{"compound": "SrCaBiSbO6", "space_group": "R3, no. 146", "method": "SevenNet-0 (machine-learned potential)", "cell volume V (hexagonal axes) [Å³]": 447.1, "number of atoms in the cell": 30, "volume per atom [Å³]": 14.90}
{"compound": "Y3RuNi2", "space_group": "P4/mmm, no. 123", "method": "MACE-MPA-0 (machine-learned potential)", "cell volume V [Å³]": 118.4, "number of atoms in the cell": 6}
{"compound": "InPaV2O8", "space_group": "I-4, no. 82", "method": "r2SCAN", "cell volume V [Å³]": 276.5, "number of formula units Z": 2}
{"compound": "FeCrTeO6", "space_group": "Cmmm, no. 65", "method": "r2SCAN", "cell volume V [Å³]": 379.8, "number of atoms in the cell": 36}
{"compound": "Li2AgAsI6", "space_group": "R-3, no. 148", "method": "PBEsol", "cell volume V (hexagonal axes, Z = 3) [Å³]": 907.6, "volume per atom [Å³]": 30.25}
{"compound": "TaWMoRh", "space_group": "P4mm, no. 99", "method": "SCAN", "cell volume V (4 atoms) [Å³]": 62.14}
{"compound": "InBiS2", "space_group": "P3m1, no. 156", "method": "PBEsol", "cell volume V [Å³]": 143.0, "number of atoms in the cell": 4}
{"compound": "SrSnV2O8", "space_group": "P-3m1, no. 164", "method": "MACE-MPA-0 (machine-learned potential)", "cell volume V (12 atoms) [Å³]": 194.5, "volume per atom [Å³]": 16.21}
{"compound": "BiSbSeTe2", "space_group": "R3m, no. 160", "method": "rev-vdW-DF2", "cell volume V (hexagonal axes, Z = 6) [Å³]": 950.1}
{"compound": "Pb3SnSe2Te2", "space_group": "R3m", "method": "PBEsol", "cell volume V (hexagonal axes, 24 atoms) [Å³]": 726.6}
{"compound": "Lu2Cu2O2SeS", "space_group": "P4mm, no. 99", "method": "r2SCAN", "cell volume V [Å³]": 121.4, "number of formula units Z": 1}
{"compound": "CoCr2O5", "space_group": "P21, no. 4", "method": "PBE+U", "cell volume V (16 atoms) [Å³]": 186.9, "volume per atom [Å³]": 11.68}
{"compound": "WRu2Zn", "space_group": "P4/mmm, no. 123", "method": "r²SCAN+D3(BJ)-ATM+SOC", "cell volume V (Z = 1) [Å³]": 56.12}
{"compound": "Y2TiAl", "space_group": "P1, no. 1", "method": "r2SCAN", "cell volume V (Z = 34) [Å³]": 3313}
{"compound": "Hf4C2TeSe", "space_group": "P-6m2", "method": "N12", "cell volume V [Å³]": 126.6, "number of formula units Z": 1, "volume per atom [Å³]": 15.82}
{"compound": "ZrS2", "space_group": "Fm-3m, no. 225", "method": "PET-MAD-S 1.6 (machine-learned potential)", "cell volume V (Z = 4) [Å³]": 243.4}
{"compound": "face-centered cubic Pd", "method": "PBE", "cell volume V (4 atoms) [Å³]": 61.90, "volume per atom [Å³]": 15.48}
{"compound": "ZnCuAg4", "space_group": "C2/m, no. 12", "method": "r²SCAN+SOC", "cell volume V [Å³]": 189.1, "number of atoms in the cell": 12}
{"compound": "GeTiO4", "space_group": "Cmmm, no. 65", "method": "LDA", "cell volume V (12 atoms) [Å³]": 115.5, "volume per atom [Å³]": 9.629}
{"compound": "ZrSnPt3Se10", "space_group": "P3m1", "method": "LDA", "cell volume V [Å³]": 318.8, "number of atoms in the cell": 15, "volume per atom [Å³]": 21.25}
{"compound": "ZnAl2GeN4", "space_group": "I-42m, no. 121", "method": "HSE06", "cell volume V [Å³]": 173.5, "number of atoms in the cell": 16, "volume per atom [Å³]": 10.85}
{"compound": "antiperovskite CdCNi3", "space_group": "Pm-3m", "method": "revPBE", "cell volume V (Z = 1) [Å³]": 58.93}
{"compound": "Pb3HgSSe3", "space_group": "Cm, no. 8", "method": "LDA", "cell volume V [Å³]": 419.8, "number of atoms in the cell": 16, "volume per atom [Å³]": 26.24}
{"compound": "CoNi2Ga2Ge", "space_group": "Ama2", "method": "r2SCAN", "cell volume V [Å³]": 329.5, "number of atoms in the cell": 24}